According to r2SCAN+U+rVV10, RbCuCl3 (C2/c, #15) has an EFG V_zz (Rb) of 3.28 ×10²¹ V/m², an EFG asymmetry parameter η at the Rb site of 0.30, an absolute value of the nuclear quadrupole coupling constant of rubidium of 10.6 MHz, a highest Rb NQR frequency of 5.37 MHz, an EFG V_zz (Cu) of -15.8 ×10²¹ V/m² and an EFG asymmetry parameter η at the Cu site of 0.31.